Calculated properties

Crystal & Symmetry & System & Method & Electronic heat capacity coefficient [mJ/(mol K²)] \\
\hline
Zr3Nb2Se10 & C2/m & - & PBEsol+DMFT & 12.82 \\
tetragonal IrRh2 & No. 141 & (001) face, 11.4 Å film & PBEsol+DMFT & 9.273 \\
tetragonal CoRu3 & No. 123 & - & PBEsol+DMFT & 14.324 \\
trigonal ZrV3S5Te3 & No. 156 & - & PBEsol+DMFT & 65.03 \\
trigonal NiCo2Pd & No. 156 & - & PBEsol+DMFT & 57.68 \\
hexagonal VMoP2 & No. 194 & on the lattice of MnMoP2 & PBEsol+DMFT & 7.544 \\
tetragonal Ta5Mo3 & No. 123 & - & PBEsol+DMFT & 19.536 \\
tetragonal Ta2CrCo & No. 139 & - & PBEsol+DMFT & 23.576 \\